formula; symmetry; case; method; average lattice thermal conductivity at room temperature from the Boltzmann transport equation (PBEsol) [W/(m K)]
NaRhO2; P63mc; temperature: 300; Boltzmann equation in PBEsol; 26.16